Calculated properties

formula & symmetry & functional & result \\
\hline
CaLaY₂Fe & P4/mmm & r2SCAN & electric field gradient Vzz at Ca 0.28 ×10²¹ V/m²; Ca quadrupolar asymmetry parameter ηQ 0.95; Ca quadrupolar coupling constant CQ (absolute value) 0.276 MHz; highest ν_NQR(Ca) 0.053 MHz; electric field gradient Vzz at La -3.65 ×10²¹ V/m²; La quadrupolar asymmetry parameter ηQ 0.83 \\
LaIrPN & P4/nmm & r2SCAN & electric field gradient Vzz at N 1.72 ×10²¹ V/m²; N quadrupolar asymmetry parameter ηQ 0.00; N quadrupolar coupling constant CQ (absolute value) 0.852 MHz; highest ν_NQR(N) 0.639 MHz \\
KLiSO4 & P63 & r2SCAN & electric field gradient Vzz at K -1.50 ×10²¹ V/m²; K quadrupolar asymmetry parameter ηQ 0.00; K quadrupolar coupling constant CQ (absolute value) 2.19 MHz; highest ν_NQR(K) 1.09 MHz; electric field gradient Vzz at Li 0.053 ×10²¹ V/m²; Li quadrupolar asymmetry parameter ηQ 0.00 \\
NdCu₄Al₈ & I4/mmm & r2SCAN & electric field gradient Vzz at Cu -2.18 ×10²¹ V/m²; Cu quadrupolar asymmetry parameter ηQ 0.66; Cu quadrupolar coupling constant CQ (absolute value) 11.6 MHz; highest ν_NQR(Cu) 6.20 MHz \\
SrPd2GeSi & P4/nmm & r2SCAN & electric field gradient Vzz at Sr 1.92 ×10²¹ V/m²; Sr quadrupolar asymmetry parameter ηQ 0.00; Sr quadrupolar coupling constant CQ (absolute value) 14.2 MHz; highest ν_NQR(Sr) 2.36 MHz; electric field gradient Vzz at Ge -10.8 ×10²¹ V/m²; Ge quadrupolar asymmetry parameter ηQ 0.00 \\
ScNiGaN & P4/nmm & r2SCAN & electric field gradient Vzz at Sc 0.72 ×10²¹ V/m²; Sc quadrupolar asymmetry parameter ηQ 0.00; Sc quadrupolar coupling constant CQ (absolute value) 3.86 MHz; highest ν_NQR(Sc) 0.826 MHz; electric field gradient Vzz at Ni 3.49 ×10²¹ V/m²; Ni quadrupolar asymmetry parameter ηQ 0.00 \\
Ba4GaSb & Pnma & r2SCAN & electric field gradient Vzz at Ga -3.16 ×10²¹ V/m²; Ga quadrupolar asymmetry parameter ηQ 0.86; Ga quadrupolar coupling constant CQ (absolute value) 13.1 MHz; highest ν_NQR(Ga) 7.29 MHz; electric field gradient Vzz at Sb 6.30 ×10²¹ V/m²; Sb quadrupolar asymmetry parameter ηQ 0.37 \\
BaCuP₂ & Cmcm & r2SCAN & electric field gradient Vzz at Ba -1.74 ×10²¹ V/m²; Ba quadrupolar asymmetry parameter ηQ 0.15; Ba quadrupolar coupling constant CQ (absolute value) 9.94 MHz; highest ν_NQR(Ba) 4.99 MHz; electric field gradient Vzz at Cu 1.60 ×10²¹ V/m²; Cu quadrupolar asymmetry parameter ηQ 0.51 \\
Ca₃P₆O₆N₈ & P3̄ & r2SCAN & electric field gradient Vzz at P 4.55 ×10²¹ V/m²; P quadrupolar asymmetry parameter ηQ 0.13; electric field gradient Vzz at O 7.82 ×10²¹ V/m²; O quadrupolar asymmetry parameter ηQ 0.19; O quadrupolar coupling constant CQ (absolute value) 4.84 MHz; highest ν_NQR(O) 1.44 MHz \\
Ba₃MnSb₂O₉ & P3̄m1 & r²SCAN+U & electric field gradient Vzz at Mn -0.95 ×10²¹ V/m²; Mn quadrupolar asymmetry parameter ηQ 0.06; Mn quadrupolar coupling constant CQ (absolute value) 7.60 MHz; highest ν_NQR(Mn) 2.28 MHz; electric field gradient Vzz at Sb 5.65 ×10²¹ V/m²; Sb quadrupolar asymmetry parameter ηQ 0.04 \\
ordered Ta₀.₅Nb₀.₅Mo & P4/mmm & r2SCAN & electric field gradient Vzz at Ta 0.69 ×10²¹ V/m²; Ta quadrupolar asymmetry parameter ηQ 0.00; Ta quadrupolar coupling constant CQ (absolute value) 52.7 MHz; highest ν_NQR(Ta) 11.3 MHz; electric field gradient Vzz at Nb -0.42 ×10²¹ V/m²; Nb quadrupolar asymmetry parameter ηQ 0.00 \\
CsLa(SeO₃)₂ & C2/c & r2SCAN & electric field gradient Vzz at Cs -8.94 ×10²¹ V/m²; Cs quadrupolar asymmetry parameter ηQ 0.25; Cs quadrupolar coupling constant CQ (absolute value) 0.741 MHz; highest ν_NQR(Cs) 0.158 MHz; electric field gradient Vzz at La -8.56 ×10²¹ V/m²; La quadrupolar asymmetry parameter ηQ 0.87 \\